We ran r2SCAN meta-GGA on TbPd2Si2 (#139) (remark: metallic, and in good metals electrons carry most of the heat) and found that its bulk over shear modulus is 2.38, its longitudinal sound speed is 5.16 km/s, its transverse sound speed is 2.68 km/s, its mean sound speed is 3.00 km/s, its Debye temperature is 347 K and its minimum lattice thermal conductivity is 0.89 W/(m K).